Calculated properties

According to r2SCAN meta-GGA, Ga₄Au₃AgSr₂ (space group P-4m2) (remark: metallic, and in good metals electrons carry most of the heat) has a bulk modulus divided by modulus of rigidity of 2.89, a compressional wave velocity of 3.49 km/s, a transverse acoustic velocity of 1.70 km/s, a mean acoustic wave velocity of 1.91 km/s, a Debye temperature of 205 K and a minimum phonon thermal conductivity of 0.50 W/(m·K).

According to r2SCAN+U, MoTi₄Sr₅O₁₅ (space group Cmmm) (remark: metallic, and in good metals electrons carry most of the heat) has a bulk modulus divided by modulus of rigidity of 1.63, a compressional wave velocity of 7.97 km/s, a transverse acoustic velocity of 4.63 km/s, a mean acoustic wave velocity of 5.13 km/s, a Debye temperature of 665 K and a minimum phonon thermal conductivity of 1.8 W/(m·K).

According to r2SCAN meta-GGA, TaLaBa₂O₆ (space group C2/m) has a bulk modulus divided by modulus of rigidity of 2.90, a compressional wave velocity of 5.21 km/s, a transverse acoustic velocity of 2.53 km/s, a mean acoustic wave velocity of 2.84 km/s, a Debye temperature of 335 K and a minimum phonon thermal conductivity of 0.89 W/(m·K).

At the r2SCAN meta-GGA level, Al₂Rh₄FeMg (space group P4/mmm) (remark: metallic, and in good metals electrons carry most of the heat) shows a bulk modulus divided by modulus of rigidity of 1.76, a compressional wave velocity of 6.36 km/s, a transverse acoustic velocity of 3.62 km/s, a mean acoustic wave velocity of 4.02 km/s, a Debye temperature of 503 K and a minimum phonon thermal conductivity of 1.3 W/(m·K).

According to r2SCAN meta-GGA, Pd₈Fe₃ (space group C2/m) (remark: metallic, and in good metals electrons carry most of the heat) has a bulk modulus divided by modulus of rigidity of 3.04, a compressional wave velocity of 4.96 km/s, a transverse acoustic velocity of 2.37 km/s, a mean acoustic wave velocity of 2.67 km/s, a Debye temperature of 327 K and a minimum phonon thermal conductivity of 0.92 W/(m·K).

At the r2SCAN meta-GGA level, In₄ZrMg₃ (space group I4/mmm) (remark: metallic, and in good metals electrons carry most of the heat) shows a bulk modulus divided by modulus of rigidity of 2.63, a compressional wave velocity of 3.97 km/s, a transverse acoustic velocity of 1.99 km/s, a mean acoustic wave velocity of 2.24 km/s, a Debye temperature of 238 K and a minimum phonon thermal conductivity of 0.56 W/(m·K).

According to r2SCAN meta-GGA, Mg₆La₂Ca (space group P6/mmm) (remark: metallic, and in good metals electrons carry most of the heat) has a bulk modulus divided by modulus of rigidity of 1.54, a compressional wave velocity of 4.46 km/s, a transverse acoustic velocity of 2.63 km/s, a mean acoustic wave velocity of 2.92 km/s, a Debye temperature of 284 K and a minimum phonon thermal conductivity of 0.58 W/(m·K).

According to r2SCAN+U, Ni2ScSbO6 (space group R3) has a bulk modulus divided by modulus of rigidity of 2.08, a compressional wave velocity of 7.35 km/s, a transverse acoustic velocity of 3.98 km/s, a mean acoustic wave velocity of 4.44 km/s, a Debye temperature of 597 K and a minimum phonon thermal conductivity of 1.7 W/(m·K).

According to r2SCAN meta-GGA, AlZn₂ZrHf (space group Amm2) (remark: metallic, and in good metals electrons carry most of the heat) has a bulk modulus divided by modulus of rigidity of 1.61, a compressional wave velocity of 5.15 km/s, a transverse acoustic velocity of 3.00 km/s, a mean acoustic wave velocity of 3.33 km/s, a Debye temperature of 381 K and a minimum phonon thermal conductivity of 0.92 W/(m·K).

At the r2SCAN meta-GGA level, Zn₄VZr (space group F-43m) (remark: metallic, and in good metals electrons carry most of the heat) shows a bulk modulus divided by modulus of rigidity of 1.65, a compressional wave velocity of 5.35 km/s, a transverse acoustic velocity of 3.10 km/s, a mean acoustic wave velocity of 3.44 km/s, a Debye temperature of 412 K and a minimum phonon thermal conductivity of 1.0 W/(m·K).

According to r2SCAN+rVV10, C7H4N3OTl (space group P-1) has a bulk modulus divided by modulus of rigidity of 2.85, a compressional wave velocity of 2.78 km/s, a transverse acoustic velocity of 1.36 km/s, a mean acoustic wave velocity of 1.53 km/s, a Debye temperature of 201 K and a minimum phonon thermal conductivity of 0.60 W/(m·K).

According to r2SCAN meta-GGA, WZrMgO₆ (space group P4₂nm) has a bulk modulus divided by modulus of rigidity of 2.01, a compressional wave velocity of 6.92 km/s, a transverse acoustic velocity of 3.78 km/s, a mean acoustic wave velocity of 4.22 km/s, a Debye temperature of 554 K and a minimum phonon thermal conductivity of 1.6 W/(m·K).

At the r2SCAN meta-GGA level, Ho5Re2O12 (space group C2/m) shows a bulk modulus divided by modulus of rigidity of 2.22, a compressional wave velocity of 5.62 km/s, a transverse acoustic velocity of 2.98 km/s, a mean acoustic wave velocity of 3.33 km/s, a Debye temperature of 424 K and a minimum phonon thermal conductivity of 1.2 W/(m·K).

According to r2SCAN meta-GGA, RuYGe (space group I4/mmm) (remark: metallic, and in good metals electrons carry most of the heat) has a bulk modulus divided by modulus of rigidity of 1.53, a compressional wave velocity of 4.89 km/s, a transverse acoustic velocity of 2.89 km/s, a mean acoustic wave velocity of 3.20 km/s, a Debye temperature of 352 K and a minimum phonon thermal conductivity of 0.81 W/(m·K).

At the r2SCAN meta-GGA level, CaGeN2 (space group Pna21) shows a bulk modulus divided by modulus of rigidity of 1.98, a compressional wave velocity of 6.44 km/s, a transverse acoustic velocity of 3.54 km/s, a mean acoustic wave velocity of 3.94 km/s, a Debye temperature of 493 K and a minimum phonon thermal conductivity of 1.3 W/(m·K).

At the r2SCAN meta-GGA level, Zn₈NbZr₂Hf (space group R3m) (remark: metallic, and in good metals electrons carry most of the heat) shows a bulk modulus divided by modulus of rigidity of 1.58, a compressional wave velocity of 5.21 km/s, a transverse acoustic velocity of 3.05 km/s, a mean acoustic wave velocity of 3.38 km/s, a Debye temperature of 400 K and a minimum phonon thermal conductivity of 0.99 W/(m·K).